Simulation summary

compound & symmetry & method & result \\
\hline
CdCsI$_3$ & Pm-3m & MS2 & unit cell volume 211.4 Å³; number of atoms in the cell 5 \\
Sr$_2$O$_4$ & P4$_2$ & r2SCAN & unit-cell volume (12 atoms) 256.7 Å³; volume per atom 21.39 Å³ \\
Cu$_2$YLaO$_4$ & P-3m1 & WC & unit cell volume 132.7 Å³; number of formula units Z 1; volume per atom 16.58 Å³ \\
Pt$_2$Mo$_3$Nb$_3$ & R32 & SevenNet-l3i5 (machine-learned potential) & conventional cell volume (hexagonal axes, Z = 3) 402.2 Å³ \\
NaAgO & I4/mmm & r2SCAN+rVV10 & unit cell volume 401.0 Å³; number of atoms in the cell 24 \\
HfRhAs & Pnma & r2SCAN & unit-cell volume (12 atoms) 194.0 Å³ \\
HgCdTe$_2$ & R3m & PET-OMAD-S (machine-learned potential) & conventional cell volume (hexagonal axes) 413.4 Å³; number of formula units Z 3 \\
Ti3Ni2Cu2Al & Pmm2 & PBEsol & volume of the conventional unit cell 106.2 Å³; number of atoms in the cell 8; volume per atom 13.27 Å³ \\
Mn$_3$Sr$_8$N$_9$ & P2$_1$/c & r2SCAN & volume of the unit cell 1451 Å³; number of atoms in the cell 80 \\
Zn$_3$TeS$_2$ & Cmc2$_1$ & r2SCAN & volume of the unit cell 533.8 Å³; number of atoms in the cell 24; volume per atom 22.24 Å³ \\
quartz (SiO$_2$) & P3$_1$21 & PBE & unit-cell volume (Z = 3) 120.4 Å³ \\
AgNa$_2$Sb & Cmcm & r2SCAN+rVV10 & volume of the conventional unit cell 409.1 Å³; number of formula units Z 4 \\